DFT results

* Al4CO4 in Cmc21, interstitial H, in the growth that favours it most: r²SCAN with HSE06 band edges formation energy with Fermi level in mid gap 1.16 eV
* Mn3Sn in Pm-3m, No. 221: r²SCAN+rVV10 (remark: not the ground state) net magnetic moment 2.8 μB/atom
* PtTe2O6F2 in P-3: rev-vdW-DF2 density of states within about 0.4 eV of the Fermi level 0.382 states/eV per atom
* Cl7CsTi2 in P21/m, No. 11: HSE sizes of the largest moments within atomic spheres (Ti) 0.78 μB
* K2S (110) [Fm-3m] covered by CdSe (110) [F-43m]: r²SCAN+rVV10 work of separation 0.630 J/m², shortest distance across 2.52 Å, interface dipole 2.09 eV
* AlCo2Cu2Ti3 in Pmm2, No. 25: BLYP net magnetic moment 0.1 μB/atom
* Ga2S3 in Imm2, No. 44, gallium vacancy: HSE transition level above valence band (-1/-3) 1.69 eV, transition level below conduction band (-1/-3) 0.89 eV
* Fe2NNi4 in Cmmm, No. 65, double counting: fixed, bands: r2scan, kelvin: 600: r²SCAN+DMFT at 600 K with a fixed double counting magnetic ions' share of the states at the poorer edge of the gap by DMFT, taken as 0 if there is no gap or a wide band sets it 0.00 %, mean lasting moment of the Fe atoms by DMFT 2.54 μB
* Au6Ge2SiSr3 in P-3m1, No. 164: r²SCAN reflectance (450 nm) 50 %, reflectance (550 nm) 48 %, reflectance (633 nm) 49 %, reflectance (650 nm) 49 %
* Be5Fe in F-43m, No. 216: r²SCAN absorption of a small sphere in water (400 to 700 nm) 14 μm²/μm³, absorption of a small sphere in water (700 to 1350 nm) 5.5 μm²/μm³
* TiCu6Zn in C2/m: r²SCAN formation energy -0.1 eV/atom
* paramontroseite VO2 in Pnma: r²SCAN+U bulk over shear modulus 2.01, longitudinal sound speed 7.54 km/s, transverse sound speed 4.12 km/s, mean sound speed 4.59 km/s, Debye temperature 620 K, minimum lattice thermal conductivity 1.8 W/(m K); vs observed: VO2 (phase not stated): Debye temperature 700 K (powder, calorimetric, from heat capacity at 150 K, insulating phase)
* As7HfIn24Se24 in P1, No. 1: r²SCAN+rVV10 bulk modulus 32 GPa
* Zr3Ir2PdZnGa2 in Amm2: r²SCAN electrons per atom (filled shells, Zn 3d) 9.9, band centre from the Fermi level (filled shells, Zn 3d) -7.16 eV, electrons per atom (filled shells, Ga 4s) 1.2, band centre from the Fermi level (filled shells, Ga 4s) -6.96 eV, electrons per atom (filled shells, Ga 4p) 2.4, band centre from the Fermi level (filled shells, Ga 4p) -3.06 eV
* Ga3Al2P2Sb3 in R3m: r²SCAN (remark: without LO-TO splitting) highest zone-center phonon frequency 424 cm-1
* Na2Al2Si3O10·3H2O in Cc: r²SCAN volume 11 Å³/atom